Simulation summary

We ran r2SCAN meta-GGA on orthorhombic K2Rb2SSe (Pmn2_1, orthorhombic) and found that its lattice constant a is 5.090 Å, its lattice constant b is 8.395 Å, its lattice constant c is 9.634 Å, its density is 2.906 g/cm³, its mean distance to the nearest neighbour is 3.267 Å and its shortest distance from K to its first shell of neighbours is 3.169 Å.